Calculated properties

Au3Li2Sn (P-3m1), pair: Li Sn | a learned potential, in random cells that it relaxed and DFT didn't | MLFF-predicted energy of ordering for MLFF-relaxed structures not relaxed in DFT: 37 meV/atom
breithauptite (nickel antimonide) (P63/mmc) | r2SCAN+rVV10 | net magnetic moment μ: 0.00 Bohr magnetons per atom
CaS4Ti2 (P2/m) | r2SCAN+rVV10 (remark: the magnetic order is undecided) | max. atomic moment: 0.67 Bohr magnetons | saturation magnetic polarisation J_s: 0.14 T | absolute value of the spin polarization at E_F: 48 % | energy advantage of parallel spin alignment over the best alternative arrangement: 0.0 meV per magnetic atom
FeH2InO4 (Cc) | r2SCAN | volume per atom: 9.2 Å^3/atom
F4GaHg (P-1) | r2SCAN | volume per atom: 15.3 Å^3/atom
sodium triniobate (Cm) | r2SCAN | net magnetic moment μ: 0.00 Bohr magnetons per atom
Cr2F7 (P-1) | r2SCAN (remark: the magnetic order is undecided) | max. atomic moment: 1.93 Bohr magnetons | saturation magnetic polarisation J_s: 0.00 T | energy advantage of parallel spin alignment over the best alternative arrangement: -4 meV per magnetic atom
Al11Li9Ni10Ti10 (P-4m2) | r2SCAN | volume per atom: 12.9 Å^3/atom
rock-salt lead selenide (Fm-3m), -0.8% isotropic strain within the (001) plane | TPSS | lowest optical-branch frequency at the BZ center (negative for an imaginary mode): 51.92 1/cm
AgMnZn (Pnma), double counting: fixed, kelvin: 600 | PBEsol+DMFT at 600 K with a fixed double counting, paramagnetic | charge gap of the paramagnetic DMFT solution: 0.0 eV | largest long-time local moment (z component, paramagnetic DMFT): 3.6 Bohr magnetons | largest equal-time local moment ⟨m_z²⟩^(1/2) from dynamical mean-field theory (DMFT): 3.72 Bohr magnetons
BaPb4Se5 (I4/m) | r2SCAN+rVV10 | electron density-of-states effective mass: 0.95 m0 | electron effective mass in the lightest direction: 0.16 m0 | largest principal value of the conduction-band effective mass tensor: 0.45 m0 | splitting between the lowest and next conduction bands at the conduction band minimum: 0.72 eV | hole density-of-states effective mass: 1.97 m0 | effective hole mass m_h* along the direction of smallest mass: 0.29 m0
tungsten tetrafluoride (I4/mmm) | r2SCAN+U | mass density: 6.67 g/cm^3 | energy above the lowest-energy combination of other phases: 37 meV/atom
AlC2Nb (P-6m2) | PBEsol | lowest optical-branch frequency at the BZ center (negative for an imaginary mode): 236.1 1/cm
B4Os2Ta5 (Immm) | PBE | mass density: 15.99 g/cm^3 | energy above the lowest-energy combination of other phases: 28 meV/atom | cohesive energy E_c: 8.13 eV per atom | DOS at the Fermi level: 0.46 per eV per atom
AlGaS3 (C2/m), (100) surface, thickness t = 7.6 Å | PBEsol | surface energy: 0.13 J/m^2
LaN2Sr (C2/m) | r2SCAN | mass density: 5.32 g/cm^3 | energy above the lowest-energy combination of other phases: 37 meV/atom | cohesive energy E_c: 4.89 eV per atom | DOS at the Fermi level: 0.198 per eV per atom
CNb2S MAX phase | PBE (remark: doubtful: it includes the strain energy of another functional's geometry) | formation energy per atom: -0.87 eV per atom
FeGe2Te3 (Cm) | r2SCAN | mass density: 6.19 g/cm^3 | energy above the lowest-energy combination of other phases: 149 meV/atom | cohesive energy E_c: 3.15 eV per atom
Zn5Sb2Br4 (C2) | r2SCAN+rVV10 | energy above the lowest-energy combination of other phases: 49 meV/atom
SeTe4Zn5 (R3m) | HSE06 | calculated smallest direct gap: 1.663 eV
Cu2Sn2Sr (C2/m) | r2SCAN | ρ_ph(300 K) along the best-conducting direction (r2SCAN): 15.66 micro-ohm cm | resistivity ratio of the least conductive to the most conductive direction at the r2SCAN level: 1.64 | r2SCAN electron-phonon resistivity at 77 K in the Ziman approximation: 3.86 micro-ohm cm | temperature coefficient of the phonon-limited resistivity at 300 K in r2SCAN: 0.346 % per K | Drude relaxation time at 300 K (r2SCAN): 10.4 fs | unscreened plasma frequency ω_p from the r²SCAN functional: 4.94 eV
CuLiO (I4/mmm) | HSE06 | net magnetic moment μ: 0.00 Bohr magnetons per atom
L12 PdPt3 | PBEsol | polycrystalline transverse sound velocity: 1.936 km/s | elastic-constant Debye temperature T_D: 264.7 K
GaNaPt (Pnma) | r2SCAN | flat-surface solar absorptance: 35 % | Q_LSP (−ε′/ε″) at 633 nm: 0.64 | reflectance R at λ = 633 nm: 66 % | VLT of a 10 nm film: 31 %